First-principles data

compound & symmetry & theory & remark & result \\
\hline
NbGdO$_4$ & No. 13 & r2SCAN & - & net magnetic moment 0.00 μB/formula unit \\
NpLi$_6$O$_6$ & No. 166 & r2SCAN & the magnetic order is undecided & total magnetic moment 0.00 μB/formula unit \\
Ge$_7$V$_3$O$_{20}$ & No. 65 & r²SCAN+U & the magnetic order is undecided & net magnetic moment 3.0 μB/formula unit \\
Fe4Zn5 & I4/mmm & r2SCAN & - & net moment 10.57 μB/formula unit \\